Computed values

IrInCu2O6 in C2/c by r2SCAN → E_above_hull 117 meV/atom, cohesive energy of the solid 4.39 eV/atom, total DOS at the Fermi energy 0.18 per eV per atom, unrenormalized Sommerfeld coefficient γ0 4.3 mJ/(mol K²), density ρ 7.51 g/cc, spin-orbit-corrected formation energy per atom -0.965 eV/atom
Sc2Fe3Si in R-3m by r2SCAN → E_above_hull 21 meV/atom, cohesive energy of the solid 4.87 eV/atom, total DOS at the Fermi energy 0.55 per eV per atom, unrenormalized Sommerfeld coefficient γ0 7.80 mJ/(mol K²), density ρ 5.45 g/cc
AuAl2 with 1 of 7 Au atoms replaced by Ni by r2SCAN → volume change vs. the unreacted elements 9.51 %, ΔfH -0.4826 eV/atom, energy above the convex hull of competing phases 0.0088 eV/atom
melt-quenched amorphous LaSiTaOx (La:Si:Ta = 53:30:17) by r2SCAN+rVV10 (remark: a learned potential made the glass) → vibrational entropy at 300 K 2.55 k_B per atom, zero-point energy per atom 71.5 meV/atom
NiCu in P4/nmm by r2SCAN → E_above_hull 30 meV/atom, cohesive energy of the solid 4.24 eV/atom, total DOS at the Fermi energy 0.68 per eV per atom, unrenormalized Sommerfeld coefficient γ0 3.20 mJ/(mol K²), density ρ 9.26 g/cc
LaCuSe2 in P2/m by r2SCAN+rVV10 → molar heat capacity at constant volume at 50 K 41.6 J/(mol K), molar heat capacity at constant volume at 100 K 75.6 J/(mol K), molar heat capacity at constant volume at 200 K 92.8 J/(mol K), molar heat capacity at constant volume at 298 K 96.4 J/(mol K), molar heat capacity at constant volume at 600 K 98.8 J/(mol K), molar heat capacity at constant volume at 1000 K 99.6 J/(mol K)
RbCr2Se4 in C2/m by r2SCAN+rVV10 → E_above_hull 34 meV/atom, cohesive energy of the solid 3.67 eV/atom, total DOS at the Fermi energy 0.35 per eV per atom, unrenormalized Sommerfeld coefficient γ0 5.74 mJ/(mol K²), density ρ 4.58 g/cc
Cd2BiSbO6 in R3 by r2SCAN → vibrational entropy at 50 K 26 J/(mol K), vibrational entropy at 100 K 78 J/(mol K), vibrational entropy at 200 K 174 J/(mol K), vibrational entropy at 298 K 250 J/(mol K), vibrational entropy at 600 K 406 J/(mol K), vibrational entropy at 1000 K 529 J/(mol K)
CuY8Te4Se3 in R-3m by r2SCAN+rVV10 → E_above_hull 15 meV/atom, cohesive energy of the solid 5.17 eV/atom, total DOS at the Fermi energy 0.55 per eV per atom, unrenormalized Sommerfeld coefficient γ0 20.6 mJ/(mol K²), density ρ 5.98 g/cc, spin-orbit-corrected formation energy per atom -1.600 eV/atom
hafnium monosilicide (HfSi) in Fm-3m by r2SCAN → average linear thermal expansion coefficient at room temperature 7.032 ×10⁻⁶ K⁻¹, Grüneisen parameter at room temperature 1.347, Cp(300 K) 45.12 J/(mol K), entropy S at T = 298.15 K 58.14 J/(mol K)
cubic Laves phase Rh2Ho by r2SCAN → E_above_hull 0.0 meV/atom, total DOS at the Fermi energy 0.48 per eV per atom, unrenormalized Sommerfeld coefficient γ0 3.36 mJ/(mol K²), density ρ 11.86 g/cc
GaScSr2Se5 in Cmc2_1 by r2SCAN+rVV10 → molar heat capacity at constant volume at 50 K 83.7 J/(mol K), molar heat capacity at constant volume at 100 K 159.3 J/(mol K), molar heat capacity at constant volume at 200 K 203.4 J/(mol K), molar heat capacity at constant volume at 298 K 214.2 J/(mol K), molar heat capacity at constant volume at 600 K 222.3 J/(mol K), molar heat capacity at constant volume at 1000 K 223.2 J/(mol K)